Computed values

| crystal | space group | system | method | remark | result |
|---|---|---|---|---|---|
| Fe8VTi3 | R3m, no. 160 | - | DFT-r2SCAN | - | distance to the convex hull 47 meV/atom; cohesion energy 4.82 eV atom⁻¹; total density of states (TDOS) at EF 0.95 per eV per atom; bare electronic specific heat coefficient γ 26.9 mJ/(mol K²); density 6.77 g/cc |
| Pt2LaSrGe4 | Amm2, no. 38 | - | DFT-r2SCAN | - | distance to the convex hull 4 meV/atom; cohesion energy 4.97 eV atom⁻¹; total density of states (TDOS) at EF 0.38 per eV per atom; bare electronic specific heat coefficient γ 7.12 mJ/(mol K²); density 8.78 g/cc; formation energy per atom including spin-orbit coupling -0.890 eV atom⁻¹ |
| LuBa2O4 | I4/mmm, no. 139 | - | DFT-r2SCAN | - | distance to the convex hull 48 meV/atom; cohesion energy 5.81 eV atom⁻¹; total density of states (TDOS) at EF 0.61 per eV per atom; bare electronic specific heat coefficient γ 10.01 mJ/(mol K²); density 6.96 g/cc |
| ZrInS2 | R3m, no. 160 | - | DFT-r2SCAN | - | distance to the convex hull 46 meV/atom; cohesion energy 4.80 eV atom⁻¹; total density of states (TDOS) at EF 0.49 per eV per atom; bare electronic specific heat coefficient γ 4.64 mJ/(mol K²); density 4.78 g/cc |
| AlZn4Cu7 | P-1, no. 2 | - | DFT-r2SCAN | - | distance to the convex hull 20 meV/atom; cohesion energy 3.18 eV atom⁻¹; total density of states (TDOS) at EF 0.26 per eV per atom; bare electronic specific heat coefficient γ 7.3 mJ/(mol K²); density 8.23 g/cc |
| Ag2MgGeTe4 | I-42m | - | r2SCAN+rVV10 | - | S_vib at 50 K 79.2 J/(mol K); S_vib at 100 K 164.8 J/(mol K); S_vib at 200 K 282.4 J/(mol K); S_vib at 298 K 357.6 J/(mol K); S_vib at 600 K 494.4 J/(mol K); S_vib at 1000 K 596.0 J/(mol K) |
| BeNi3Ce2Si4 | P-4m2, no. 115 | - | DFT-r2SCAN | - | distance to the convex hull 11 meV/atom; cohesion energy 5.19 eV atom⁻¹; total density of states (TDOS) at EF 0.51 per eV per atom; bare electronic specific heat coefficient γ 12.1 mJ/(mol K²); density 6.37 g/cc |
| amorphous Ga20S44Se36 | - | - | r2SCAN+rVV10 | a learned potential made the glass | vibrational contribution to the entropy at 300 K 4.31 k_B per atom; zero-point energy 34.9 meV/atom |
| Co2Ca2SiC | Immm, no. 71 | - | DFT-r2SCAN | - | distance to the convex hull 10 meV/atom; cohesion energy 4.64 eV atom⁻¹; total density of states (TDOS) at EF 0.25 per eV per atom; bare electronic specific heat coefficient γ 3.54 mJ/(mol K²); density 3.91 g/cc |
| ZnMg2La3 | P4/mmm, no. 123 | - | DFT-r2SCAN | - | distance to the convex hull 3 meV/atom; cohesion energy 2.97 eV atom⁻¹; total density of states (TDOS) at EF 0.97 per eV per atom; bare electronic specific heat coefficient γ 13.74 mJ/(mol K²); density 4.94 g/cc |
| Bi3Ba7N2 | Cmmm, no. 65 | - | r2SCAN+rVV10 | - | distance to the convex hull 98 meV/atom; cohesion energy 3.74 eV atom⁻¹; total density of states (TDOS) at EF 0.34 per eV per atom; bare electronic specific heat coefficient γ 9.7 mJ/(mol K²); density 6.50 g/cc; formation energy per atom including spin-orbit coupling -0.999 eV atom⁻¹ |
| InRu2Sc3 | P4/mmm, no. 123 | - | DFT-r2SCAN | - | distance to the convex hull 0.0 meV/atom; cohesion energy 5.16 eV atom⁻¹; total density of states (TDOS) at EF 0.48 per eV per atom; bare electronic specific heat coefficient γ 6.84 mJ/(mol K²); density 6.84 g/cc |
| RhMgSb | Pnma, no. 62 | - | DFT-r2SCAN | - | distance to the convex hull 88 meV/atom; cohesion energy 3.75 eV atom⁻¹; total density of states (TDOS) at EF 0.54 per eV per atom; bare electronic specific heat coefficient γ 3.81 mJ/(mol K²); density 7.12 g/cc; formation energy per atom including spin-orbit coupling -0.513 eV atom⁻¹ |
| vanadium ditelluride (VTe2) | P-6m2, no. 187 | +1% isotropic strain within the (0001) plane | PBEsol+DMFT | - | electronic specific heat coefficient 21.534 mJ/(mol K²) |
| Ho4Sb3 | I-43d | - | r2SCAN+rVV10 | 4f levels left out | distance to the convex hull 40 meV/atom; total density of states (TDOS) at EF 0.90 per eV per atom; bare electronic specific heat coefficient γ 14.77 mJ/(mol K²); density 9.12 g/cc; formation energy per atom including spin-orbit coupling -1.171 eV atom⁻¹ |
| SnIn2ZnO6 | R3, no. 146 | - | DFT-r2SCAN | - | S_vib at 50 K 13 J/(mol K); S_vib at 100 K 51 J/(mol K); S_vib at 200 K 133 J/(mol K); S_vib at 298 K 204 J/(mol K); S_vib at 600 K 357 J/(mol K); S_vib at 1000 K 479 J/(mol K) |